First-principles data

| crystal | symmetry | functional | result |
|---|---|---|---|
| HfSiC2 | Pm | GGA-PBE | unit-cell volume (20 atoms) 248.8 Å³; volume per atom 12.44 Å³ |
| Sr2CoAuC | P4/mmm | LDA | unit-cell volume 101.5 Å³; number of formula units Z 1 |
| AuSc4N3 | P63/mmc | r²SCAN | unit-cell volume (Z = 2) 216.6 Å³; volume per atom 13.54 Å³ |
| YLuF2Cl4 | C2 | PET-MAD-S 1.6 (machine-learned potential) | unit-cell volume 321.0 Å³; number of atoms in the cell 16; volume per atom 20.06 Å³ |
| Ga2Al2PSb3 | C2 | r²SCAN | unit-cell volume 427.4 Å³; number of formula units Z 2 |
| RaAc2S4 | Pnma | HSE06 | unit-cell volume 862.1 Å³; number of formula units Z 4; volume per atom 30.79 Å³ |
| Cd2Ta2O6Se | Fd-3m | r²SCAN | unit-cell volume (Z = 8) 1252 Å³; volume per atom 14.23 Å³ |
| HfMoN2 | P-6m2 | GGA-PBEsol | unit-cell volume (4 atoms) 49.36 Å³; volume per atom 12.34 Å³ |
| BaBi2O6 | P-31m | r2SCANh | unit-cell volume (9 atoms) 155.7 Å³ |
| Si3C5 | P-43m | GGA-PBEsol | unit-cell volume 72.95 Å³; number of atoms in the cell 8 |
| B20 RuGe | P213 | vdW-DF3-opt2 | unit-cell volume 115.0 Å³; number of formula units Z 4 |
| Sr2ZrF8 | I-42m | r²SCAN | unit-cell volume 342.8 Å³; number of atoms in the cell 22 |
| MgSnO2I2 | Pmm2 | LDA | unit-cell volume 128.3 Å³; number of atoms in the cell 6 |
| Li2NiAlO4 | C2/m | PET-OMat-S (machine-learned potential) | unit-cell volume (Z = 2) 135.3 Å³ |
| K4Ca4Mn8Sn3Sb5 | P4mm | r²SCAN | unit-cell volume (Z = 1) 652.6 Å³ |
| spinel nickel germanate | - | r2SCAN+U | unit-cell volume 559.4 Å³; number of formula units Z 8; volume per atom 9.990 Å³ |
| Ca3Lu6Cu5Si5 | P-6m2 | r²SCAN | unit-cell volume (Z = 1) 432.6 Å³; volume per atom 22.77 Å³ |
| Mg2IrH2 | Cmmm | r²SCAN | unit-cell volume (10 atoms) 125.6 Å³ |
| Rb2SnIBr5 | I4mm | r2SCAN+rVV10 | unit-cell volume (Z = 2) 626.0 Å³ |
| V4CrMo4 | C2/m | GGA-PBEsol | unit-cell volume 248.0 Å³; number of formula units Z 2 |
| L12 LaTl3 | Pm-3m | r²SCAN | unit-cell volume 114.3 Å³; number of atoms in the cell 4 |
| AcLaTl2Se3S | Pm | GGA-PBEsol | unit-cell volume 249.8 Å³; number of formula units Z 1 |
| SrGeBr | R-3m | PET-MAD-S 1.6 (machine-learned potential) | unit-cell volume (hexagonal axes) 556.1 Å³; number of atoms in the cell 18 |
| W3GaN | Pm-3m | GGA-PBEsol | unit-cell volume (5 atoms) 68.10 Å³ |